First-principles data

Task: estimate the HISS result for OSe2VY (C2/m, monoclinic).
Answer: cell volume (Z = 4) 359.6 Å³ and volume per atom 17.98 Å³

Task: estimate the r²SCAN result for Al7MgSb8 (F-43m, cubic).
Answer: cell volume (64 atoms) 1917 Å³ and volume per atom 29.96 Å³

Q: What does r²SCAN give for GeLi (I4_1/a, tetragonal)?
A: The cell volume is 546.2 Å³, the number of atoms in the cell is 32 and the volume per atom is 17.07 Å³.

Task: estimate the DFT-LDA result for zinc cyanamide (R-3m, rhombohedral).
Answer: cell volume (hexagonal axes, 12 atoms) 121.5 Å³ and volume per atom 10.13 Å³

Q: What does r²SCAN give for AsFeInO5Th2 (P2_1/m, monoclinic)?
A: The cell volume (Z = 2) is 330.4 Å³ and the volume per atom is 16.52 Å³.

Task: estimate the r²SCAN+U result for jimboite (manganese orthoborate).
Answer: cell volume (Z = 2) 230.3 Å³ and volume per atom 10.47 Å³

Q: What does GGA-PBEsol give for In2Na (Fd-3m, cubic)?
A: The cell volume (24 atoms) is 650.2 Å³.

Q: What does GGA-PBEsol give for GeO8Sn2Ti (R3m, rhombohedral)?
A: The cell volume (hexagonal axes, Z = 3) is 920.6 Å³.

Q: What does MACE-MPA-0 (machine-learned potential) give for lutetium oxysulfide (P-3m1, trigonal)?
A: The cell volume is 76.50 Å³ and the number of atoms in the cell is 5.

Task: estimate the r²SCAN result for ScB (Pnma).
Answer: cell volume (Z = 4) 107.9 Å³

Task: estimate the r²SCAN result for Cs3Nb2O8Pm (P-3m1, trigonal).
Answer: cell volume (Z = 1) 296.4 Å³

Task: estimate the r²SCAN result for MnPdGa4 (P42/mmc).
Answer: cell volume 195.5 Å³ and number of formula units Z 2